Computed values

compound  space group  theory  remark  result
MgCd5Ga2  Amm2  PET-OMat-S (machine-learned potential)  doubtful: it relaxed to a cell whose proportions differ from the given one's by over 8%  conventional cell volume 350.4 Å³; number of formula units Z 2
Ca$_2$Au$_7$Ge$_2$  C2/m  DFT (r2SCAN)  -  unit cell volume 455.6 Å³; number of atoms in the cell 22